| Crystal | Symmetry | Case | Theory | Remark | Result | experimental value |
|---|---|---|---|---|---|---|
| C<sub>15</sub>H<sub>15</sub>N<sub>5</sub>O<sub>4</sub> | P-1, No. 2 | - | r2SCAN+rVV10 | - | energy above the ground-state hull 390 meV/atom; crystal binding energy relative to isolated atoms 4.83 eV per atom; mass density 1.57 g cm⁻³ | - |
| In<sub>2</sub>PtSr<sub>5</sub> | Pbam, No. 55 | - | DFT (r2SCAN) | - | mean Sr Bader volume 24.9 Å3; mean Pt Bader volume 49.3 Å3; mean In Bader volume 64.0 Å3 | - |
| LaMgIr2Ga2 | P-3m1 | - | DFT (r2SCAN) | - | N(E<sub>F</sub>) 0.32 per eV per atom | - |
| monoclinic O<sub>2</sub>Zr | P2<sub>1</sub>/c, No. 14 | Sr-F pair (Sr<sub>Zr</sub>–F<sub>i</sub>) | DFT (r2SCAN) | Sr_Zr–F_i can rearrange into a lower defect; F_i can rearrange into a lower defect | pair binding energy ((Sr<sub>Zr</sub>–F<sub>i</sub>)′′′ from Sr<sub>Zr</sub>′′ + F<sub>i</sub>′, positive if bound) 0.37 eV | - |
| Rb2PdF4 | P4/mmm | at 300 K | DFT (r2SCAN) | - | phonon frequency below which 50% of the heat is carried for a grain size of 100 nm 41 cm^-1; phonon frequency below which 90% of the heat is carried for a grain size of 100 nm 114 cm^-1 | - |
| CaSnO3 | Pnma | at 300 K | DFT (r2SCAN) | - | phonon thermal conductivity 6.8 W/m-K; k<sub>L</sub> (no isotope scattering) 6.8 W/m-K; lattice thermal conductivity including grain-boundary scattering (100 nm grains) 4.7 W/m-K; phononic thermal diffusivity 2.6 mm²/s; C<sub>V</sub> 2.64 MJ/(m³ K); heat-capacity-weighted phonon–phonon linewidth in per cent of frequency 2.0 | thermal conductivity 0.0333 W/(cm K) (338.6 K, specimen density 5.08 g/cm3, 0.57% water absorption) |
| hexagonal C(0001)/ZnPtF<sub>6</sub>(12-32) | - | - | r2SCAN+rVV10 with HSE06 band edges | this method failed a lab check: a barrier's change between two metals on one substrate | n-type SBH 0.61 eV; p-type SBH 3.66 eV | - |
| FGaTe | Pnnm, No. 58 | - | r2SCAN+rVV10 | - | energy above the ground-state hull 98 meV/atom; crystal binding energy relative to isolated atoms 3.56 eV per atom; mass density 5.23 g cm⁻³; formation energy per atom including spin-orbit coupling -1.417 eV per atom | - |
| FeMn | Cmmm, No. 65 | -1.2% biaxial strain parallel to (010) | DFT (r2SCAN) | doubtful: it relaxed to a cell whose proportions differ from the given one's by over 8% | N(E) within ~0.2 eV of E<sub>F</sub> 0.806 states/eV per atom; spin polarisation of the electronic states near the Fermi level -60.30 %; maximum local spin moment 3.602 Bohr magnetons; strain energy per atom 29.11 meV/atom; average of the two in-plane principal stresses (tension taken as positive) -6.654 GPa | - |
| TiCoNiRh | Pmmm | - | r2SCAN+SOC | - | spin magnetisation 0.39 T | - |
| H<sub>8</sub>O<sub>8</sub>PtSr<sub>2</sub> | P2<sub>1</sub>/c, No. 14 | - | DFT (r2SCAN) | - | elastic stiffness constant C<sub>11</sub> 98.6 GPa; elastic stiffness constant C<sub>12</sub> 37.0 GPa; elastic stiffness constant C<sub>13</sub> 38.5 GPa; elastic stiffness constant C<sub>22</sub> 99.0 GPa; elastic stiffness constant C<sub>23</sub> 44.1 GPa; elastic stiffness constant C<sub>33</sub> 99.7 GPa | - |
| BiOCl/PbFI vdW heterojunction | - | - | r2SCAN+rVV10 with HSE06 band edges | this method failed a lab check: barrier for holes | valence-band edge of PbFI above that of BiOCl 1.25 eV | - |
| Hf6MoSb2 | P-62m | - | DFT (r2SCAN) | - | bulk elastic modulus 124 GPa | - |
| 2H-BaCoO<sub>3</sub> | P6<sub>3</sub>/mmc, No. 194 | u: 12.0, double counting: following, kelvin: 600 | PBEsol+DMFT at 600 K with U = 12 eV, paramagnetic | - | DMFT spectral gap in the paramagnetic state 0.0 eV; largest long-lived local moment along one axis in paramagnetic DMFT 1.00 Bohr magnetons; largest instantaneous local magnetic moment along one axis from DMFT 1.59 Bohr magnetons | - |
| NbNiZn | P-62m, No. 189 | - | DFT (r2SCAN) | - | Nb 4d PDOS at E<sub>F</sub> (states/eV/Nb atom) 0.69; Ni 3d PDOS at E<sub>F</sub> (states/eV/Ni atom) 0.55; Zn 3d PDOS at E<sub>F</sub> (states/eV/Zn atom) 0.012 | - |
| amorphous Ta52Ge48 oxide | - | - | r2SCAN+rVV10 | a learned potential made the glass; this method failed its lab check; its conductivities tend to be low | thermal conductivity (Allen-Feldman, 300 K) 0.585 W/m-K; thermal diffusivity D at T = 300 K 0.285 mm²/s | - |